DFT results

r2SCAN+rVV10 predicts that C12H19NO4 (#4) has a shortest H–O bond length of 0.98 Å, a shortest H–N bond length of 1.04 Å, a shortest C–H bond length of 1.08 Å, a shortest C–O bond length of 1.25 Å and a first-neighbor distance r(C–C) of 1.39 Å.

r2SCAN+rVV10 predicts that CdFeCl14 (#1) has a first-neighbor distance r(Cl–Cl) of 2.01 Å, a shortest Fe–Cl bond length of 2.16 Å and a shortest Cd–Cl bond length of 2.42 Å.

r2SCAN meta-GGA gives Sc2Mg2Cu (#139) a shortest Sc–Cu bond length of 2.79 Å and a first-neighbor distance r(Mg–Mg) of 3.08 Å.

r2SCAN meta-GGA gives ordered Mg0.5Hg0.5S (#8) a shortest Hg–S bond length of 2.38 Å and a shortest Mg–S bond length of 2.50 Å.

r2SCAN meta-GGA predicts that LaPd2Al2 (#139) has a shortest Pd–Al bond length of 2.51 Å and a shortest La–Pd bond length of 3.38 Å.

r2SCAN meta-GGA predicts that NiPd6Zn5 (#65) has a shortest Pd–Zn bond length of 2.58 Å and a shortest Ni–Pd bond length of 2.62 Å.

r2SCAN+U gives Ni2FePdO6 (#146) a shortest Fe–O bond length of 1.96 Å, a shortest Ni–O bond length of 1.98 Å and a shortest Pd–O bond length of 2.00 Å.

r2SCAN meta-GGA gives Zn2TeF8 (C2/m) a shortest Zn–F bond length of 1.96 Å and a shortest Te–F bond length of 2.08 Å.

r2SCAN+rVV10 predicts that C5H5N3OS (P21/c) has a shortest C–S bond length of 1.74 Å.

r2SCAN meta-GGA predicts that YCu4Al8Si (I4/mmm) has a shortest Cu–Si bond length of 2.25 Å, a shortest Cu–Al bond length of 2.45 Å and a shortest Y–Si bond length of 3.07 Å.

r2SCAN meta-GGA gives Ba2Sn3O8 (#12) a shortest Sn–O bond length of 2.05 Å and a shortest Ba–O bond length of 2.57 Å.

r2SCAN meta-GGA predicts that Nb2FeB2 (#71) has a first-neighbor distance r(B–B) of 1.82 Å, a shortest Fe–B bond length of 2.20 Å and a shortest Nb–B bond length of 2.41 Å.